Crystal  Symmetry  System  Theory  Remark  Result  observed
manganese vanadium oxide (MnV3O8)  C2  -  r2SCAN+U  -  second-order elastic constant C44 12.3 GPa; second-order elastic constant C55 15.0 GPa; second-order elastic constant C66 7.7 GPa; second-order elastic constant C15 -0.7 GPa; second-order elastic constant C25 -0.8 GPa; second-order elastic constant C35 0.8 GPa  -
strontium gold sulfide (SrAu2S4)  I41/a  at 600 K  r²SCAN  -  κ_lat 3.9 W/(m·K); isotopically pure lattice thermal conductivity 3.9 W/(m·K); phonon thermal conductivity for a grain size of 100 nm 2.4 W/(m·K); lattice thermal diffusivity (D_lat) 2.2 mm²/s; constant-volume volumetric heat capacity ρc_v 1.78 MJ/(m³ K); anharmonic phonon line width in % of frequency (heat-capacity-weighted average) 2.1  -
HfRhIrPt intermetallic  Pmmm  -  r²SCAN  -  nearest-neighbour Hf–Ir distance 2.78 Å; nearest-neighbour Rh–Pt distance 2.78 Å  -
In6WO12  R-3  O vacancy, site 18f at 0.02 0.18 0.88, in the growth that favours it most  r2SCAN with HSE06 band edges  further charges may be stable  ΔH_f (E_F = E_VBM + E_g/2) -0.88 eV  -
Ca3C3Se  P-6m2  electrons  HSE06 + SOC  -  thermopower S with 1e+18 carriers/cm³ at 300 K -657 μV K⁻¹; thermopower S with 1e+19 carriers/cm³ at 300 K -459 μV K⁻¹; thermopower S with 1e+20 carriers/cm³ at 300 K -266 μV K⁻¹; thermopower S with 1e+21 carriers/cm³ at 300 K -100 μV K⁻¹  -
iron oxide (Fe3O4)  I41/amd  Os atom occupying a Fe lattice site (6-fold site), 1 in 12  r2SCAN+rVV10  doubtful: it includes the strain energy of another functional's geometry  substitutional energy 2.48 eV  -
nickel titanium sulfide (Ni3TiS4)  P-43m  -  r²SCAN  -  slope of ln(magnetic moment) vs. ln(volume) 1.48; bulk modulus B 40.8 GPa  -
MoCu5  Cmmm  -  r²SCAN  -  formation energy 0.26 eV per atom  -
(010)-oriented Zr6ON2 surface  Pnnm  top layer 3 Zr, then ON2  r²SCAN  -  shift of the outer Zr atoms toward the vacuum, relative to the slab midplane -0.23 Å  -
copper iridium sulfide (CuIrS2)  C2/m  (100)-oriented surface, 11.7 Å film  r²SCAN  -  surface energy σ 0.97 J m-2  -
potassium osmium oxide (K4OsO6)  R-3c  -  r²SCAN  -  r2SCAN-BTE phonon thermal conductivity at 300 K, maximised over all directions 1.44 W/(m·K)  -
La4GeBi2  I-42d  -  r2SCAN+rVV10  -  shear modulus μ 28.4 GPa; Young's modulus of elasticity 71.7 GPa; Poisson ratio (ν) 0.26; ρ 7.63 g cm⁻³; bulk modulus B 49.7 GPa; universal anisotropy 0.37  -
Cr2SnTeO8  Cmmm  at 300 K  r2SCAN+U  -  κ_lat 35 W/(m·K); isotopically pure lattice thermal conductivity 37 W/(m·K); phonon thermal conductivity for a grain size of 100 nm 18 W/(m·K); lattice thermal diffusivity (D_lat) 13 mm²/s; constant-volume volumetric heat capacity ρc_v 2.72 MJ/(m³ K); anharmonic phonon line width in % of frequency (heat-capacity-weighted average) 0.64  -
silver tin telluride (Ag2SnTe3)  Imm2  -  r2SCAN+rVV10  -  Ag 4d contribution to N(E_F) in states per eV per Ag atom 0.037; Sn 5s contribution to N(E_F) in states per eV per Sn atom 0.034; Sn 5p contribution to N(E_F) in states per eV per Sn atom 0.035; Te 5s contribution to N(E_F) in states per eV per Te atom 0.004; Te 5p contribution to N(E_F) in states per eV per Te atom 0.12  -
cubic NiO  -  -  r2SCAN+U  -  ΔE_hull 0.0 meV per atom; ρ 6.78 g cm⁻³  density 6.67 g/cm³ (cubic, 298 K)
SrCa6O17P4  R-3m  -  r²SCAN  -  average Bader volume of Sr 18.7 Å3; average Bader volume of Ca 11.5 Å3; average Bader volume of P 2.8 Å3; average Bader volume of O 15.3 Å3  -
Ba2Sr3InAl5 intermetallic  P-6m2  (10-10)-oriented surface, top layer 2 Ba, then 2 Al and, on the other side, top layer Sr2InAl, then SrAl2  r²SCAN  -  mean surface excess energy per unit area 0.68 J m-2; mean direction-averaged surface stress (tensile positive) 0.5 N/m  -
Sc5PdGa2 intermetallic  I4/mcm  -  r²SCAN  -  R(450 nm) 36 %; R(550 nm) 49 %; R(633 nm) 58 %; R(650 nm) 58 %  -
Sc6ZnIn intermetallic  P4/mmm  -  r²SCAN  -  spontaneous magnetization 0.19 T; degree of spin polarisation at the Fermi energy 70 %  -
MgScTa  P3m1  -  PBEsol  -  stiffness matrix element C13 30.22 GPa; stiffness matrix element C33 179.4 GPa; stiffness matrix element C44 32.36 GPa; polarization-averaged intraband plasma energy 2.902 eV; ħω_p,ab 3.409 eV; ħω_p,c 1.423 eV  -
Ca4Cd intermetallic  I4/m  -  HSE06  without LO-TO splitting  maximum zone-center phonon frequency (no LO-TO splitting) 161 cm^-1  -
U2SOTe2  P-4m2  1 + 1 superlattice  AM05+U  -  magnetic moment per atom 0.67 Bohr magnetons per atom  -
C15H10N4  P-1  -  r2SCAN+rVV10  -  energy offset between the first and second valence bands 0.19 eV  -
Mg10ZnIn6 intermetallic  P-31m  -  r²SCAN  -  L* value 93; CIE a* 1; b* coordinate in CIELAB colour space 0.00; metric chroma C*_ab 1  -